Within r2SCAN+U, CaMnF6 [#148] (remark: the magnetic order is undecided) is found to have a total magnetic moment per formula unit of 3.00 μB.